Calculated properties

[r2SCAN meta-GGA] tungsten trioxide (space group P63/mcm): field gradient Vzz (W) = 22.0 ×10²¹ V/m², field gradient's asymmetry (W) = 0.13
[r2SCAN+U] Ba2FeInO5 (space group Imma), at a temperature of 300 K: lattice thermal conductivity (a) = 3.3 W/(m K), lattice thermal conductivity (b) = 1.8 W/(m K), lattice thermal conductivity (c) = 2.5 W/(m K)
[r2SCAN meta-GGA] Li8Ta2O9 (space group P-1): static dielectric constant = 17
[HSE06 + SOC] CdSnAsP (space group Cc): undoped conductivity over relaxation time (best conducting, 600 K) = 0.0021 ×10¹⁸ per Ω m s, undoped conductivity over relaxation time (best conducting, 900 K) = 0.045 ×10¹⁸ per Ω m s, undoped conductivity over relaxation time (second, 600 K) = 0.0018 ×10¹⁸ per Ω m s, undoped conductivity over relaxation time (second, 900 K) = 0.041 ×10¹⁸ per Ω m s, undoped conductivity over relaxation time (third, 600 K) = 0.0018 ×10¹⁸ per Ω m s, undoped conductivity over relaxation time (third, 900 K) = 0.040 ×10¹⁸ per Ω m s
[r2SCAN meta-GGA] YPdAs2 (space group P4/nmm): mean Bader basin volume (Y) = 15.1 Å³, mean Bader basin volume (Pd) = 17.2 Å³, mean Bader basin volume (As) = 23.2 Å³
[HSE06 hybrid DFT] KTl2CeCl6 (space group P21/c): computed least direct gap = 4.67 eV
[r2SCAN meta-GGA] PtCuIn4 (space group P4/mmm): elastic constant (C11) = 128 GPa, elastic constant (C12) = 59.1 GPa, elastic constant (C13) = 67.5 GPa, elastic constant (C33) = 132 GPa, elastic constant (C44) = 36.3 GPa, elastic constant (C66) = 33.4 GPa
[r2SCAN+U+rVV10] Rb3Mn2Br2Cl5 (space group I4/mmm): field gradient Vzz (Mn) = -0.45 ×10²¹ V/m², field gradient's asymmetry (Mn) = 0.00, quadrupole coupling size (Mn) = 3.56 MHz, highest NQR line (Mn) = 1.07 MHz, field gradient Vzz (Br) = 11.5 ×10²¹ V/m², field gradient's asymmetry (Br) = 0.00
[r2SCAN meta-GGA] ScCuGa2 (space group Cmcm): shear modulus = 62.9 GPa, Young's modulus = 157 GPa, Poisson ratio = 0.25, density = 6.49 g/cm³, hydrostatic bulk modulus = 104 GPa, universal anisotropy index = 0.42
[r2SCAN+rVV10] Rb2IrCl4F2 (space group C2/m): Curie Weiss temperature = 2.5 K
[r2SCAN+U] La3U2O10 (space group P1): net spin moment (with spin-orbit coupling) = 0.92 μB per formula unit
[r2SCAN meta-GGA] Y3MgC (space group Pm-3m): absorption of a small sphere in water (400 to 700 nm) = 15 μm²/μm³, absorption of a small sphere in water (700 to 1350 nm) = 6.5 μm²/μm³
[at 0 K, r2SCAN+rVV10] cuprous aluminum tetrachloride (space group P-42c): largest clamped Pockels coefficient r = 1.32 pm/V, largest clamped n³r = 6.9 pm/V, clamped n³r over the permittivity along the field in the best direction = 1.524 pm/V
[r2SCAN meta-GGA] Li2GeTe3 (space group Cc): formation energy = -0.6 eV/atom
[DFT (PBEsol)] Mg2ZnO3 (space group P-6m2): lowest optical phonon at the zone centre (negative if imaginary) = 105.0 cm⁻¹, mean lattice thermal conductivity at 300 K = 24.14 W/(m K), lattice thermal conductivity across the c axis at 300 K = 22.30 W/(m K), lattice thermal conductivity along the c axis at 300 K = 27.82 W/(m K), mean lattice thermal conductivity at 300 K with a single isotope of each element = 24.93 W/(m K)
[r2SCAN meta-GGA] Ba2Cu2TeSeF2 (space group P4mm) (remark: has imaginary modes): electronic permittivity = 5.79, refractive index = 2.41, birefringence = 0.434, reflectance below the gap = 0.170, electronic polarisability = 25.5 Å³ per formula unit, highest polar longitudinal frequency = 341 cm-1